DFT results

r2SCAN+rVV10 predicts that C5H13N3O3 [#2] has a formation energy relative to the convex hull of 253 meV/atom, a cohesion energy of 4.14 eV per atom and a theoretical density of 1.32 g/cm^3.
r²SCAN gives CrN4Nb3 [#166] (using the Hf3CrN4 cell parameters) (remark: doubtful) a net magnetization of 0.35 Bohr magnetons per atom.
HSE06 predicts that AlGaO2S2Zn [#5] (biaxial ε∥ = +1%, (001) plane) has a lowest Γ-point phonon frequency excluding acoustic modes (imaginary reported as negative) of 107.2 cm^-1.
r²SCAN gives Al3CoNiRu [#99] (biaxial ε∥ = +2%, (001) plane) an energy relative to the unstrained structure of 10.53 meV/atom and an avg. in-plane stress (+ = tension) of 6.755 GPa.
r2SCAN+rVV10 predicts that R-3c AlF3(10-14) on Ia-3 Sc2O3(110) has a work of separation (WoS) of 1.83 J/m^2, a shortest distance across the interface of 1.80 angstrom and an interface dipole Δ of 4.89 eV.
r²SCAN gives NaLaScSbO6 [Pc] a volume of 12.6 Å^3/atom.
EAM (force field) gives WFe5 [P-62m] a volume of 12.0 Å^3/atom.
r2SCAN+D3(BJ) gives Ag2GeS2Se [#36] a volume of 23.1 Å^3/atom.